Within PBEsol, Hf2ReB2 (P4/mbm) is found to have a lowest plasma frequency of any direction of 3.02 eV, a highest plasma frequency of any direction of 5.42 eV, a plasma frequency along a of 3.02 eV, a plasma frequency along b of 3.02 eV, a plasma frequency along c of 5.42 eV and a root-mean-square Fermi velocity of 5.98 10⁵ m/s.
Within rVV10, higher manganese silicide Mn<sub>15</sub>Si<sub>26</sub> is found to have a net magnetic moment of 0.01 μB per atom.